Computed values

FeCl2 (C2/m) / rev-vdW-DF2 (remark: not the ground state) / unit cell volume 123.9 Å³ / number of atoms in the cell 6